| Compound | Functional | Remark | Result |
|---|---|---|---|
| film of ZnSb2O6(101) on MgPdF6(01-12) | r2SCAN+rVV10 with HSE06 band edges | - | valence-band offset (ZnSb2O6 minus MgPdF6) 1.45 eV; conduction-band offset (ZnSb2O6 minus MgPdF6) 0.0303 eV |
| film of LaOCl(001) on LaOS(111), fit 2 | r2SCAN+rVV10 with HSE06 band edges | - | valence-band offset (LaOCl minus LaOS) -4.10 eV; conduction-band offset (LaOCl minus LaOS) -1.01 eV |
| film of TiS3(101) on CdCN2(01-12) | r2SCAN+rVV10 with HSE06 band edges | - | valence-band offset (TiS3 minus CdCN2) -0.35 eV; conduction-band offset (TiS3 minus CdCN2) -2.86 eV |
| I-42d CdSnP2(100) on I-42d MgGeP2(001) | DFT-HSE06 | not checked against measurements | valence-band offset (CdSnP2 minus MgGeP2) 0.27 eV; conduction-band offset (CdSnP2 minus MgGeP2) -0.61 eV |
| film of Sb2S3(100) on Ge(110) | r2SCAN+rVV10 with HSE06 band edges | - | valence-band offset (Sb2S3 minus Ge) -1.53 eV; conduction-band offset (Sb2S3 minus Ge) -0.413 eV |
| film of SnO2(100) on AlGaAs2(100) [zincblende (110)] | r2SCAN+rVV10 with HSE06 band edges | - | valence-band offset (SnO2 minus AlGaAs2) -3.24 eV; conduction-band offset (SnO2 minus AlGaAs2) -2.14 eV |
| P4/nmm PrOI(001) on Fm-3m MgO(100) | r2SCAN+rVV10 with HSE06 band edges | 4f levels left out | valence-band offset (PrOI minus MgO) -0.580 eV; conduction-band offset (PrOI minus MgO) -2.95 eV |
| P-4m2 CdZnTe2(112) [zincblende (110)] on Fm-3m HfO2(110) | r2SCAN+rVV10 with HSE06 band edges | - | valence-band offset (CdZnTe2 minus HfO2) 2.80 eV; conduction-band offset (CdZnTe2 minus HfO2) -1.10 eV |
| film of PtF4(010) on CaHCl(001) | r2SCAN+rVV10 with HSE06 band edges | - | valence-band offset (PtF4 minus CaHCl) -1.31 eV; conduction-band offset (PtF4 minus CaHCl) -2.93 eV |
| film of NaI(100) on CuGaS2(110), fit 2 | r2SCAN+rVV10 with HSE06 band edges | - | valence-band offset (NaI minus CuGaS2) -1.10 eV; conduction-band offset (NaI minus CuGaS2) 1.18 eV |
| film of GaSb(100) on CdSnAs2(100), fit 3 | DFT-HSE06 | not checked against measurements | valence-band offset (GaSb minus CdSnAs2) 0.49 eV; conduction-band offset (GaSb minus CdSnAs2) 0.96 eV |
| film of Li2S(110) on CuGaSe2(110) | r2SCAN+rVV10 with HSE06 band edges | - | valence-band offset (Li2S minus CuGaSe2) -1.77 eV; conduction-band offset (Li2S minus CuGaSe2) 1.19 eV |
| film of Ga2AsP(100) [zincblende (110)] on BaHfN2(001) | r2SCAN+rVV10 with HSE06 band edges | - | valence-band offset (Ga2AsP minus BaHfN2) -0.98 eV; conduction-band offset (Ga2AsP minus BaHfN2) -1.36 eV |
| Ia-3 Gd2O3(110) on F-43m ZnTe(110) | r2SCAN+rVV10 with HSE06 band edges | 4f levels left out | valence-band offset (Gd2O3 minus ZnTe) -1.42 eV; conduction-band offset (Gd2O3 minus ZnTe) 1.94 eV |
| film of AgCl(100) on Li3TaO4(001) | r2SCAN+rVV10 with HSE06 band edges | - | valence-band offset (AgCl minus Li3TaO4) 1.54 eV; conduction-band offset (AgCl minus Li3TaO4) -2.26 eV |
| film of Tm2O2S(0001) on Ta3N5(001) | r2SCAN+rVV10 with HSE06 band edges | 4f levels left out | valence-band offset (Tm2O2S minus Ta3N5) -0.171 eV; conduction-band offset (Tm2O2S minus Ta3N5) 1.73 eV |